ScAuSe2 (R3m) by optB88-vdW → cell volume (hexagonal axes, Z = 3) 287.5 Å³, volume per atom 23.96 Å³
Al2AsSb (R3m) by DFT (PBE) → cell volume (hexagonal axes) 323.2 Å³, number of atoms in the cell 12
FeMg3Sc4 (Im-3m) by DFT (r2SCAN) → cell volume (16 atoms) 347.0 Å³, volume per atom 21.69 Å³
TiCuRbN2 (P-4m2) by DFT (PBEsol) → cell volume (Z = 1) 81.48 Å³
Ni13Co3 (Im-3m) by r2SCAN+rVV10 → unit cell volume 334.4 Å³, number of formula units Z 2, volume per atom 10.45 Å³
ZnSe (P42/mnm) by DFT (PBEsol) → cell volume 188.4 Å³, number of formula units Z 4
GeSiO4 (P-421m) by DFT (PBEsol) → unit cell volume 104.4 Å³, number of atoms in the cell 12, volume per atom 8.699 Å³
ZrHf2C3 (P-3m1) by DFT (PBEsol) → unit cell volume 74.30 Å³, number of formula units Z 1
dipotassium telluride (K2Te) (Fm-3m) by DFT-LDA → conventional cell volume 496.0 Å³, number of atoms in the cell 12
B1 strontium monoxide by DFT (r2SCAN) → unit cell volume (Z = 4) 137.4 Å³
NbTa3O10 (Pm) by DFT (PBE) → unit cell volume (14 atoms) 250.8 Å³
Zn4BeS4Te (R3m) by vdW-DF3-opt2 → unit cell volume (hexagonal axes) 605.7 Å³, number of formula units Z 3
Al4Ga3InSb7As (P1) by hybrid DFT (HSE06) → cell volume (16 atoms) 464.7 Å³
yellow-phase caesium tin iodide (Pnma) by hybrid DFT (HSE06) → cell volume 926.2 Å³, number of atoms in the cell 20
Ra2BaPtPo2 (P-3m1) by r2SCAN+rVV10 → volume of the unit cell 256.0 Å³, number of formula units Z 1
Ca4BiTe2I (Cmmm) by r2SCAN+rVV10 → unit cell volume 533.3 Å³, number of atoms in the cell 16
B33 ZrNi (Cmcm) by MACE-MPA-0 (machine-learned potential) → unit cell volume (Z = 4) 134.7 Å³, volume per atom 16.84 Å³
AlCoCuTi (F-43m) by DFT-LDA → unit cell volume (16 atoms) 195.5 Å³
Al2Cu3Co3 (R-3m) by SevenNet-l3i5 (machine-learned potential) → cell volume (hexagonal axes) 284.4 Å³, number of atoms in the cell 24
GeZrO3 (Amm2) by DFT (PBEsol) → cell volume V (10 atoms) 139.0 Å³
hafnium(IV) oxide (HfO2) (P-3m1) by r2SCAN+rVV10 → unit cell volume 40.58 Å³, number of atoms in the cell 3
SnTlAgF6 (P312) by optB88-vdW → volume of the unit cell (Z = 1) 175.5 Å³
In3BNSb3 (R3m) by r2SCAN+SOC → volume of the unit cell (hexagonal axes, Z = 3) 604.7 Å³
strontium nitride iodide (Sr2NI) (R-3m) by r2SCAN+rVV10 → unit cell volume (hexagonal axes) 319.0 Å³, number of formula units Z 3
GaTlS (P31m) by r2SCAN+rVV10 → unit-cell volume (Z = 3) 212.0 Å³
Ta2ZnCuO7 (Pca21) by r2SCAN+U → volume of the unit cell 495.9 Å³, number of formula units Z 4
Hf4Lu2BaS12 (C2/m) by r2SCANh → unit-cell volume 990.7 Å³, number of atoms in the cell 38
Au3Zr (Pmmn) by DFT (r2SCAN) → unit cell volume 146.1 Å³, number of formula units Z 2
La3AsTe2 (C2/m) by r2SCAN+rVV10 → volume of the conventional unit cell 775.0 Å³, number of formula units Z 4
Cs3RbTe2Cl8Br4 (P-4m2) by r2SCAN+SOC → volume of the conventional unit cell 611.7 Å³, number of formula units Z 1
NiAsO3 (P1) by hybrid DFT (HSE06) → cell volume V 120.5 Å³, number of atoms in the cell 10
TiWRu4Al2 (P4/mmm) by hybrid DFT (HSE06) → cell volume (Z = 1) 110.3 Å³